{"compound": "TaPt", "space_group": "P4/nmm", "method": "DFT-PBEsol", "DOS near EF (about ±0.4 eV) [states/eV per atom]": 0.506}
{"compound": "A15 V3Pd", "space_group": "Pm-3n, cubic", "system": "As substitutional on vanadium (As_V), sublattice concentration 1/24", "method": "HSE12s", "DOS near EF (about ±0.4 eV) [states/eV per atom]": 0.737}
{"compound": "V5As3 (vanadium arsenide)", "space_group": "C2/c, monoclinic", "method": "DFT-r2SCAN", "DOS near EF (about ±0.4 eV) [states/eV per atom]": 0.702}
{"compound": "Au4GeBi2", "space_group": "P21/m, monoclinic", "method": "mTASK", "DOS near EF (about ±0.4 eV) [states/eV per atom]": 0.349}